Calculated properties

Task: estimate the r2SCAN+D4 result for carbon disulphide (space group Cmce).
Answer: cell volume V (Z = 4) 313.1 Å³

Task: estimate the r2SCAN+rVV10 result for Rb2SmHoSe4 (space group P2/m).
Answer: cell volume V 244.1 Å³ and number of formula units Z 1

Q: What does SevenNet-l3i5 (machine-learned potential) give for HfTi3O8 (space group Cmmm)?
A: The cell volume V is 268.6 Å³ and the number of atoms in the cell is 24.

Q: What does DFT (r2SCAN) give for RbKCdO2 (space group I4mm)?
A: The cell volume V is 228.7 Å³, the number of formula units Z is 2 and the volume per atom is 22.87 Å³.

Q: What does r2SCAN+D3 give for titanite (calcium titanosilicate) (space group C2/c)?
A: The cell volume V (Z = 4) is 364.2 Å³.

Q: What does DFT (r2SCAN) give for BaBiVO5 (space group P-1)?
A: The cell volume V is 276.3 Å³ and the number of formula units Z is 2.

Task: estimate the DFT (r2SCAN) result for Cu2InGaO4 (space group P-3m1).
Answer: cell volume V 98.08 Å³ and number of formula units Z 1

Task: estimate the rev-vdW-DF2 result for TiHfZrTaSe8 (space group Cm).
Answer: cell volume V (24 atoms) 558.6 Å³